B2NP (Cm, #8)
functional: PBE
remark: doubtful: it includes the strain energy of another functional's geometry
energy relative to the composition-weighted average of BN and BP in their P63mc forms: 517.0 meV per atom